Computed values

| Compound | Space group | Method | Peak center of the strongest Raman line [cm-1] | Area fraction of the most intense Raman line in per cent | Differential Raman cross section per unit volume of the strongest line [×10⁻⁹ per cm per sr] | Raman scattering efficiency dS/dΩ summed over all modes [×10⁻⁹ per cm per sr] | Average ion-clamped dielectric constant |
|---|---|---|---|---|---|---|---|
| MgB2O4 | C2/c | r2SCAN | 284 | 21 | 9.2 | 43 | 2.86 |
| BaMo₂TeO₉ | P2₁ | r2SCAN | 942 | 12 | 380 | 3200 | 4.34 |
| LiSiBO₄ | I4̄ | r2SCAN | 522 | 69 | 43 | 62 | 2.61 |
| Ga3AlN4 | Pm | r2SCAN | 557 | 17 | 25 | 150 | 5.07 |